Simulation summary

With HSE06, we obtain for YGa in Cmcm a volume of the conventional unit cell (Z = 4) of 192.8 Å³ and a volume per atom of 24.10 Å³.

Calculations on rhombohedral ScHI2 in R3m, no. 160 with HSE06+D3 yield a volume of the conventional unit cell (hexagonal axes, 12 atoms) of 288.5 Å³ and a volume per atom of 24.04 Å³.

Calculations on orthorhombic Cd4HgS3Se2 in Imm2, no. 44 with r²SCAN yield a volume of the conventional unit cell (20 atoms) of 538.4 Å³.

Calculations on monoclinic Sc2Ni3Al9 in C2/c, no. 15 with r²SCAN yield a volume of the conventional unit cell of 831.0 Å³ and a number of atoms in the cell of 56.

Calculations on orthorhombic AgCu2AlIn3 in Amm2, no. 38 with PET-OMat-S (machine-learned potential) yield a volume of the conventional unit cell of 539.3 Å³ and a number of formula units Z of 4.

Calculations on hexagonal Cd4Ga2O7 in P6_3/mmc, no. 194 with r²SCAN yield a volume of the conventional unit cell (Z = 2) of 354.4 Å³.

With GGA-PBEsol, we obtain for MnP-type nickel germanide a volume of the conventional unit cell (8 atoms) of 105.0 Å³ and a volume per atom of 13.12 Å³.

With r²SCAN, we obtain for hexagonal PuHS in P-6m2, no. 187 a volume of the conventional unit cell (3 atoms) of 48.60 Å³.

Calculations on orthorhombic TiAlN2 in Pmmn, no. 59 with GGA-PBEsol yield a volume of the conventional unit cell (8 atoms) of 83.38 Å³.

With GFN1-xTB (tight binding), we obtain for rhombohedral InGa6As7 in R3, no. 146 a volume of the conventional unit cell (hexagonal axes, 42 atoms) of 1014 Å³.

With HSE06, we obtain for orthorhombic AgCNS in Pnnm, no. 58 a volume of the conventional unit cell of 353.0 Å³, a number of atoms in the cell of 16 and a volume per atom of 22.06 Å³.

With r²SCAN, we obtain for tetragonal ZrTa2Ga4 in I4/mmm, no. 139 a volume of the conventional unit cell (14 atoms) of 237.0 Å³.